r²SCAN gives Mg2ScSe3 (C2/m) a conventional cell volume (Z = 4) of 500.6 Å³.